First-principles data

At the hybrid DFT (HSE06) level, KCuPtS₃ (Cmcm, #63) shows a computed VBM–CBM gap of 0.00 eV.